Computed values

- (1 0 0)-oriented HgRb2GeSe4 surface (I-4, tetragonal), 3.9 Å film: HSE06 surface energy 0.2 J/m2
- (1 0 1)-oriented GaLiS2 surface (I-42d, tetragonal): r²SCAN surface energy 0.6 J/m2
- AgCd (Pm-3m), (110) surface, 9.4 Å film: PET-MAD-S 1.6 (machine-learned potential) surface energy 0.8 J/m2
- (0001)-oriented Al3CdAg4 surface (P3m1, trigonal): PBEsol surface energy 0.7 J/m2
- Cu5Al (P-62m), (10-10) surface, 11.5 Å film: r²SCAN+D4 surface energy 2.1 J/m2
- (1 1 0)-oriented Heusler SnTiFe2 surface (Fm-3m, cubic), SnTiFe2-terminated, with SnTiFe2 beneath: r²SCAN surface energy 1.6 J/m2
- MgCdSeTe (R3m), (11-20) surface, 11.0 Å film: HSE06 surface energy 0.3 J/m2
- (3 1 -2)-oriented VCu2NaO4 surface (C2/c, monoclinic): r²SCAN surface energy 0.4 J/m2
- Zr2InN (P63/mmc), (10-11) surface, ending in half a plane of N over In: r²SCAN surface energy 1.6 J/m2
- (1 1 0)-oriented PbLi2Se3 surface (Cmc2_1, orthorhombic): r²SCAN+rVV10 surface energy 0.3 J/m2
- (0 1 1)-oriented RhCuSiS4 surface (Imma, orthorhombic), terminated by a half layer of Rh, with Cu beneath: r²SCAN surface energy 1.0 J/m2
- (01-18)-oriented TlCs3I4 surface (R-3m, rhombohedral): r²SCAN surface energy 0.1 J/m2
- (0 0 1)-oriented Ca6As3P surface (P2_1/c, monoclinic), terminated by a half layer of Ca2As2, with 2 Ca, AsP, 2 Ca and Ca2As2 beneath: r²SCAN+rVV10 surface energy 1.1 J/m2
- (0 0 1)-oriented In3Te surface (Pnma, orthorhombic), 9.7 Å film: BEEF-vdW (remark: doubtful: it includes the strain energy of another functional's geometry) surface energy 0.2 J/m2
- (10-10)-oriented InSbSe2 surface (R-3m, rhombohedral), 9.6 Å film: LDA (remark: doubtful: it includes the strain energy of another functional's geometry) surface energy 0.5 J/m2
- (0 1 0)-oriented CaSrGe2 surface (Pmc2_1, orthorhombic), CaGe-terminated, with SrGe beneath: r²SCAN surface energy 0.9 J/m2
- (1 1 2)-oriented Be2FeSi3 surface (I4cm, tetragonal), no spin: r²SCAN surface energy 1.7 J/m2
- (2 1 2)-oriented CaBaTe4 surface (P4/nbm, tetragonal): r²SCAN surface energy 0.4 J/m2
- (1 1 0)-oriented CrSi surface (P4/nmm, tetragonal), 10.6 Å film: r²SCAN surface energy 1.9 J/m2
- (0 1 1)-oriented Ta2SrBaO7 surface (Immm, orthorhombic), terminated by a half layer of Sr, with 2 O beneath: r²SCAN surface energy 1.1 J/m2
- (1 0 0)-oriented Be4ZnSe5 surface (P2_1, monoclinic): r²SCAN+rVV10 surface energy 0.6 J/m2
- (1 1 0)-oriented Na3CsS10 surface (P2_1/c, monoclinic): r²SCAN surface energy 0.2 J/m2
- (1 3 0)-oriented Cs2TeS2 surface (Cmc2_1, orthorhombic): r²SCAN+rVV10 surface energy 0.3 J/m2
- (2 1 1)-oriented Au8Si3 surface (Ibam, orthorhombic): r²SCAN (remark: perhaps lowered by a distortion) surface energy 0.4 J/m2
- Sr2BN2Cl (Pnma), (100) surface: r²SCAN surface energy 0.3 J/m2
- (1 0 3)-oriented Ti2Bi2O7 surface (P4_12_12, tetragonal): r²SCAN surface energy 0.8 J/m2
- Hg4Te3Se (Pmn21), (010) surface, ending in Hg2Te2 over HgTeSe: r²SCAN+rVV10 surface energy 0.2 J/m2
- (1 0 0)-oriented Pb4Pd4CoZr4 surface (P-43m, cubic): r²SCAN surface energy 1.4 J/m2
- GaSn2Bi (R3m), (10-11) surface: r²SCAN surface energy 0.7 J/m2
- (1 0 0)-oriented CdCu2SiTe2Se2 surface (Fmm2, orthorhombic): r²SCAN+rVV10 surface energy 0.6 J/m2
- (1 0 0)-oriented SnTa8 surface (I4/mmm, tetragonal), 19.6 Å film: HSE06 (remark: doubtful: it includes the strain energy of another functional's geometry) surface energy 3.2 J/m2
- (1 1 0)-oriented Mo3W4Ta4 surface (C2/m, monoclinic), 8.9 Å film: r²SCAN surface energy 3.3 J/m2